Calculated properties

hafnium tetrachloride (HfCl4) (#13); r2SCAN+rVV10; elastic tensor component C44: 11.3 GPa; elastic tensor component C55: 7.4 GPa; elastic tensor component C66: 7.6 GPa; elastic tensor component C15: 2.9 GPa; elastic tensor component C25: -2.4 GPa; elastic tensor component C35: -7.3 GPa
LaAsP4 (#11); r2SCAN meta-GGA; magnetic moment: 0.0 μB per atom
Mg4In3Sn2 (#2); r2SCAN meta-GGA; bulk modulus: 47 GPa
Na3Sc(BO3)2 (#14), 300 K; r2SCAN meta-GGA; isochoric heat capacity per unit volume: 2.64 MJ/(m³ K)
WO3 (P21/c), P on O's site, site 4e at 0.25 0.18 0.49, in the growth that favours it most; r2SCAN with HSE06 band edges (remark: further charges may be stable); formation energy at the VBM for charge state +3: -2.99 eV
ordered Ba0.5Sr0.5F2 (#166); r2SCAN meta-GGA; nearest-neighbour Sr–F distance: 2.49 Å; nearest-neighbour Ba–F distance: 2.64 Å
IGO glass (Ga:In = 95:5); r2SCAN with HSE06's shift (remark: a learned potential made the glass); optical constant n at 633 nm: 1.907
Ba3Hg10In (Immm); r2SCAN meta-GGA; volume per atom: 29 Å^3/atom
Ga5NPAs3 (#8); HSE06 hybrid DFT; calculated minimum direct band gap: 0.601 eV
palladium dioxide (PdO2) (#166), 600 K; r2SCAN+rVV10; ω at 50% κ_ph accumulation (100 nm grains): 160 cm⁻¹; ω at 90% κ_ph accumulation (100 nm grains): 291 cm⁻¹
FrCm(SO4)2 (#147); r2SCAN meta-GGA; distance to the convex hull: 8 meV per atom; crystallographic density D_x: 4.84 g/cm3; M_tot: 0.00 μB per formula unit; E_form (SOC): -2.161 eV/atom
CuSbS3 (#148), 300 K; r2SCAN+rVV10; cubic anharmonic force as a percentage of the harmonic force at classical thermal displacements: 17; percentage share of four-phonon interactions in the scattering of heat-conducting phonons: 9; coherence contribution to lattice thermal conductivity in percent: 1
Cr3NbS8 (#166); r2SCAN + SOC; orbital contribution to the Nb magnetic moment with spins oriented along the c axis: -0.004 μB; niobium orbital moment m_orb for S ∥ a: -0.002 μB
Cs2CaCd2Se4 (#12); r2SCAN+rVV10; distance to the convex hull: 7 meV per atom; energy of cohesion: 3.30 eV/atom; crystallographic density D_x: 4.96 g/cm3
AgAl(SeO4)2 (#12); HSE06 hybrid DFT; calculated minimum direct band gap: 4.01 eV; calculated E_g (with SOC): 3.76 eV
TlScCdF6 (P312); PET-MAD-S 1.6 (machine-learned potential); lowest q = 0 optical phonon frequency ν_opt (minus sign if imaginary): 50.75 cm⁻¹